First-principles data

| formula | space group | theory | result |
|---|---|---|---|
| monoclinic BaTi<sub>5</sub>O<sub>11</sub> | P2<sub>1</sub>/c | DFT-PBE | unit cell volume (Z = 4) 827.6 Å³ |
| Mo3Rh | Pm-3n | DFT-HSE06 | volume of the unit cell 119.6 Å³; number of formula units Z 2; volume per atom 14.95 Å³ |
| cubic Nb<sub>6</sub>CdIn | Pm-3 | PET-OMat-S (machine-learned potential) | unit-cell volume (8 atoms) 151.4 Å³; volume per atom 18.92 Å³ |
| cubic Ca<sub>2</sub>HgGe | Fm-3m | DFT-r2SCAN | conventional cell volume (Z = 4) 403.0 Å³ |
| hexagonal Sc<sub>5</sub>Sb<sub>3</sub> | P6<sub>3</sub>/mcm | DFT-r2SCAN | unit cell volume 365.9 Å³; number of atoms in the cell 16 |
| AgSb2F12 | P-1 | HSE06+D3(BJ) | volume of the conventional unit cell 220.1 Å³; number of atoms in the cell 15 |
| TiZr2MoB8 | Pmmm | DFT-PBEsol | cell volume V 110.9 Å³; number of atoms in the cell 12 |
| tetragonal Rb<sub>2</sub>HgGeSe<sub>4</sub> | I-42m | HSE12 | unit cell volume (Z = 2) 488.4 Å³ |